Computed values

r²SCAN+D4 predicts that lutetium(III) selenide (R3̄m) has a unit cell volume (hexagonal axes) of 405.6 Å³ and a number of formula units Z of 3.
Stillinger-Weber (force field) predicts that Zn4STe3 (I-42m) has a conventional cell volume of 416.9 Å³, a number of atoms in the cell of 16 and a volume per atom of 26.06 Å³.
PET-OMat-S (machine-learned potential) predicts that TiFeP (Pnma) has a volume of the conventional unit cell (Z = 4) of 147.1 Å³ and a volume per atom of 12.26 Å³.
r2SCAN predicts that Rh₂Co₈Ni (C2/m) has a conventional cell volume of 252.9 Å³ and a number of atoms in the cell of 22.
PBEsol gives B1 silver chloride a volume of the conventional unit cell of 161.8 Å³ and a number of atoms in the cell of 8.
r²SCAN+rVV10 predicts that Tb32CuPo31 (Pm-3m) has a conventional cell volume (64 atoms) of 2001 Å³.
PET-OMat-S (machine-learned potential) predicts that cesium hexachloroselenate (Fm3̄m) has a volume of the conventional unit cell of 1211 Å³ and a number of formula units Z of 4.
r²SCAN-L predicts that CaScCu₂Pb₂ (P3̄m1) has a conventional cell volume (Z = 1) of 133.8 Å³.
AM05 gives VRh2Ga (P4/mmm) a unit cell volume of 53.01 Å³ and a number of formula units Z of 1.
GFN1-xTB (tight binding) predicts that ordered MoS₁.₅Se₀.₅ (P2₁/m) (remark: doubtful: it relaxed to a cell whose proportions differ from the given one's by over 8%) has a unit cell volume of 222.1 Å³ and a number of atoms in the cell of 12.
EAM (force field) gives L12 FePd₃ (Pm3̄m) a cell volume (Z = 1) of 56.13 Å³.
r²SCAN+SOC predicts that SrZnBiH (P3m1) has a cell volume (4 atoms) of 90.03 Å³.
PBE+U predicts that Li3Ho2GdPb3 (Imm2) has a unit cell volume of 871.9 Å³ and a number of atoms in the cell of 36.
r2SCAN gives Fe₄PdNi₅ (Pmmm) a cell volume V of 115.5 Å³ and a number of formula units Z of 1.
PBE gives TmFeBi₃ (Pbcm) a unit-cell volume of 512.0 Å³, a number of formula units Z of 4 and a volume per atom of 25.60 Å³.
PBEsol predicts that LaSc5N6 (P-3m1) has a conventional cell volume of 145.4 Å³ and a number of atoms in the cell of 12.
r2SCAN predicts that L12 LaPd3 (Pm-3m) has a volume of the unit cell of 74.16 Å³, a number of atoms in the cell of 4 and a volume per atom of 18.54 Å³.
PBEsol gives CsHg₂TlTeSe₃ (P1) a conventional cell volume of 280.7 Å³, a number of atoms in the cell of 8 and a volume per atom of 35.09 Å³.
MACE-MPA-0 (machine-learned potential) predicts that NiHf (P31m) has a unit-cell volume of 292.4 Å³, a number of atoms in the cell of 18 and a volume per atom of 16.25 Å³.
r2SCAN predicts that NbMo₂CrN₄ (P3m1) has a unit cell volume of 78.04 Å³ and a number of atoms in the cell of 8.
HISS predicts that MgLa₃S (Pmmm) has a conventional cell volume (5 atoms) of 169.2 Å³ and a volume per atom of 33.84 Å³.
MACE-MPA-0 (machine-learned potential) predicts that W₈Al₃B (P422) has a unit cell volume of 174.6 Å³ and a number of formula units Z of 1.
PBEsol predicts that RbPbSbBr₂Cl₄ (C2) has a unit cell volume of 655.6 Å³ and a number of atoms in the cell of 18.
PBEsol gives titanium dioxide (Fd3̄m) a volume of the unit cell of 578.7 Å³, a number of atoms in the cell of 24 and a volume per atom of 24.11 Å³.
HSE06 gives Ca₃Sc₂Os (P4/mmm) a cell volume V of 172.2 Å³ and a number of atoms in the cell of 6.
PBEsol predicts that In2SbBi (R3m) has a unit-cell volume (hexagonal axes, 12 atoms) of 434.9 Å³ and a volume per atom of 36.24 Å³.
PET-OMat-S (machine-learned potential) gives CsKSn₂Cl₆ (P4/mmm) a unit cell volume of 353.1 Å³, a number of formula units Z of 1 and a volume per atom of 35.31 Å³.
r2SCAN predicts that Ba₃Ta₂TiO₉ (P3̄m1) has a cell volume (Z = 1) of 201.9 Å³ and a volume per atom of 13.46 Å³.
LCBOP (force field) predicts that BC8 carbon has a cell volume (16 atoms) of 90.58 Å³.
r2SCAN gives SrCaLi (P4/nmm) a cell volume (6 atoms) of 249.2 Å³.
HSE06+D3(BJ) gives Sn₃TeSe₅ (P3m1) a unit-cell volume (9 atoms) of 229.4 Å³.
r2SCAN gives Ba₆RhPtAu₂ (R3) a unit cell volume (hexagonal axes) of 1220 Å³ and a number of formula units Z of 3.